Simulation summary

With GFN1-xTB (tight binding), we obtain for wurtzite SiGe (P63mc) a unit cell volume of 92.64 Å³, a number of formula units Z of 2 and a volume per atom of 23.16 Å³.
With vdW-DF-cx, we obtain for orthorhombic GaHY (Cmcm) a unit cell volume of 184.8 Å³, a number of formula units Z of 4 and a volume per atom of 15.40 Å³.